Computed values

crystal  symmetry  functional  energy of mixing from CdInSbS and HgInSbS in the R3m structure [meV/atom]
In<sub>3</sub>HgCd<sub>2</sub>Sb<sub>3</sub>S<sub>3</sub>  Cm, No. 8  AM05  -1.402